Compound	Symmetry	Method	Remark	Result
Y5Ga3	P63/mcm	r2SCAN meta-GGA	-	unit-cell volume 424.5 Å³; number of formula units Z 2
ZrNi2	Fd-3m	DFT (PBE)	-	unit-cell volume 338.6 Å³; number of atoms in the cell 24
NbVNi2	Imma, orthorhombic	DFT (PBEsol)	-	unit-cell volume (16 atoms) 206.8 Å³
Pb4SnSSe4	I4/m, tetragonal	r2SCAN meta-GGA	-	unit-cell volume 570.4 Å³; number of atoms in the cell 20
Na2SiMoO6	R-3, rhombohedral	DFT (PBE)	-	unit-cell volume (hexagonal axes) 307.4 Å³; number of atoms in the cell 30; volume per atom 10.25 Å³
NaLiOsBr6	P-31c, trigonal	r2SCAN+rVV10	-	unit-cell volume 477.0 Å³; number of formula units Z 2; volume per atom 26.50 Å³
Ca2ZrTiO4S2	I4mm	MACE-MPA-0 (machine-learned potential)	-	unit-cell volume (20 atoms) 337.0 Å³; volume per atom 16.85 Å³
Ba2SrTeO6	C2/m, monoclinic	r2SCAN meta-GGA	-	unit-cell volume (Z = 2) 318.2 Å³; volume per atom 15.91 Å³
Sc2FeRu	P4/mmm	HSE06 hybrid DFT	doubtful	unit-cell volume 68.39 Å³; number of formula units Z 1
MgAgSb	I-4c2, tetragonal	r2SCAN meta-GGA	-	unit-cell volume 1073 Å³; number of atoms in the cell 48
In2AlN2As	I-4m2, tetragonal	PET-OMAD-S (machine-learned potential)	-	unit-cell volume 202.0 Å³; number of formula units Z 2
Zr2Ti4Zn3C3	C2/c	r2SCAN meta-GGA	-	unit-cell volume 684.0 Å³; number of atoms in the cell 48; volume per atom 14.25 Å³